DFT results

Sm$_{16}$AsS$_{15}$ [Im-3m, cubic] was studied in the free ion's multiplets, where its free f ion's effective moment at 300 K equals 1.6 μB.